Computed values

MgGa2O4 (Cmcm) by TASK → effective mass of electrons 0.32 m₀
MgCaGe2P4 (I-4) by optPBE-vdW → effective mass of electrons 0.18 m₀
Sr2CuInO3S (P4/nmm) by r²SCAN → effective mass of electrons 0.28 m₀
Er2CdS4 spinel by r²SCAN → effective mass of electrons 0.27 m₀
Sr2ZrVO6 (P-1) by r2SCAN+U → effective mass of electrons 1.90 m₀
SrCrVO5 (C2/c) by r2SCAN+U → effective mass of electrons 2.00 m₀
YNb2O5N (P1) by r²SCAN → effective mass of electrons 11.00 m₀
Be3Hg2ZnSe6 (P3m1) by HSE06 → effective mass of electrons 0.16 m₀
SnBiSe3 (R-3) by r2SCAN+D3(BJ) (remark: doubtful: the gap is so narrow that the bands may be inverted) → effective mass of electrons 0.10 m₀
Ac2BrF5 (Immm) by r²SCAN → effective mass of electrons 0.45 m₀
ordered In0.5Ga0.5S (Pmn21) by LDA → effective mass of electrons 0.23 m₀
Li2MnNpCl8 (P2/m) by r2SCAN+U+rVV10 → effective mass of electrons 8.50 m₀
Lu2S3 (Pnma), under uniaxial strain of +1% in the [001] direction by r²SCAN → effective mass of electrons 0.44 m₀
Na2AmAtO6 (R-3) by r²SCAN → effective mass of electrons 1.90 m₀
Tl2SmP2S7 (C2/c) by r2SCAN+rVV10 → effective mass of electrons 1.20 m₀
AuAsF6 (C2/c) by r²SCAN → effective mass of electrons 0.80 m₀
LaTcO4Cl (C2/m) by r²SCAN → effective mass of electrons 3.40 m₀
NaTa3O8 (Ibam) by r²SCAN → effective mass of electrons 1.20 m₀
GaAl2Se3 (C2/m) by rev-vdW-DF2 → effective mass of electrons 0.26 m₀
BiGa2Se4 (P4/nnc) by r2SCAN+rVV10 → effective mass of electrons 1.30 m₀
SrO (Pm-3m), at 10 GPa by rSCAN → effective mass of electrons 0.48 m₀; vs measured: SrO (Fm-3m) at ambient pressure: electron mass = 0.77 m_e (polaron, Hall mobility)
ordered Cd0.6Zn0.4S0.2Te0.8 (Cm), at 1 gigapascals by GLLB-SC → effective mass of electrons 0.10 m₀
Na2CdGeSe3S (Cm) by vdW-DF3-opt1 → effective mass of electrons 0.41 m₀
SrCrO4 (Cmcm) by r²SCAN → effective mass of electrons 1.70 m₀